Computed values

* rhombohedral SrCaNF in R3m: DFT-r2SCAN Kurtz–Perry effective second-harmonic generation coefficient d_KP 8.06 pm/V, largest nonlinear optical coefficient d with fundamental and second harmonic polarised in the same direction 12.1 pm/V, Miller's delta 0.257 pm/V